Simulation summary

Calculations on As2 Dy2 Ni1 in P6₃/mmc with r2SCAN yield a shortest Ni–As distance of 2.35 angstrom and a shortest Dy–As distance of 2.88 angstrom.
With r2SCAN, we obtain for double perovskite barium yttrium ruthenium oxide a shortest Ru–O distance of 1.96 angstrom, a shortest Y–O distance of 2.22 angstrom and a shortest Ba–O distance of 2.96 angstrom.